Cr₂CuO₁₂S₂ in P1̄, no. 2 | DFT-r2SCAN | conventional cell volume (Z = 2): 437.2 Å³
4Hb-tantalum(IV) selenide in P6₃/mmc, no. 194 | rev-vdW-DF2 | volume of the unit cell (Z = 4): 260.3 Å³ | volume per atom: 21.69 Å³
Ti6Mn7H2 in C2/m | DFT-r2SCAN | unit cell volume: 394.2 Å³ | number of formula units Z: 2
Sr3CaZn2 in P4/mmm | DFT (LDA) | volume of the unit cell: 191.4 Å³ | number of atoms in the cell: 6
C₅Cr₆ in C2/m, no. 12 | HISS+SOC | cell volume V (22 atoms): 195.4 Å³
CoGeY in P6̄2m, no. 189 | DFT-r2SCAN | unit cell volume: 164.6 Å³ | number of formula units Z: 3
Co₆LuMgTi₄ in I4/mmm, no. 139 | DFT-PBEsol | conventional cell volume: 322.3 Å³ | number of atoms in the cell: 24
GePbO2 in P4mm | vdW-DF-cx | cell volume V: 65.19 Å³ | number of atoms in the cell: 4
FeNiPt in P3m1, no. 156 | PET-OMat-S (machine-learned potential) | conventional cell volume (Z = 1): 39.12 Å³ | volume per atom: 13.04 Å³
Ag₂CsPS₄ in I4̄2m, no. 121 | optB88-vdW | volume of the unit cell (16 atoms): 398.4 Å³
In₂SSe in Cm, no. 8 | PBE+D3(BJ) | unit cell volume: 445.5 Å³ | number of formula units Z: 4 | volume per atom: 27.84 Å³
β-elemental tin | DFT (LDA) | volume of the unit cell (4 atoms): 104.0 Å³
gallium monoselenide (GaSe) in P6₃/mmc, no. 194 | MACE-MPA-0 (machine-learned potential) | cell volume V: 87.72 Å³ | number of formula units Z: 2
Ba2InO3Br in P4/nmm | PET-OMat-S+D3(BJ) (machine-learned potential) | unit cell volume (14 atoms): 284.7 Å³
Ta2Pb in Cmcm | DFT-PBEsol | cell volume: 231.3 Å³ | number of formula units Z: 4
C₁₂HfSi₉Ta₂ in P31m, no. 157 | PET-OMat-S (machine-learned potential) | unit-cell volume (24 atoms): 277.9 Å³